r2SCAN meta-GGA gives CrMnIr6 (P4/mmm) a reflectivity for light of wavelength 450 nm of 68 %, a reflectivity for light of wavelength 550 nm of 65 %, a reflectivity for light of wavelength 633 nm of 63 % and a reflectivity for light of wavelength 650 nm of 62 %. r2SCAN meta-GGA gives HfMnRu2 (Fm-3m) a per-atom electron population of the occupied Hf(5d) states of 2.9, a centre of gravity of the occupied Hf 5d states with respect to the Fermi energy of -2.86 eV, a per-atom electron population of the occupied Mn(3d) states of 5.5, a centre of gravity of the occupied Mn 3d states with respect to the Fermi energy of -2.81 eV, a per-atom electron population of the occupied Ru(4d) states of 7.5 and a centre of gravity of the occupied Ru 4d states with respect to the Fermi energy of -2.34 eV. HSE06 hybrid DFT predicts that Cd substituting for Mg in Mg2In9Ga (P4/mmm) (1 in 4) has a mean density of states in a window of roughly ±0.4 eV centred on EF of 0.379 states/eV per atom. r2SCAN+U predicts that perovskite GdMnO3 has a bulk modulus K of 165 GPa. Measurements on it find a bulk modulus of 190 GPa (orthorhombic, synchrotron XRD).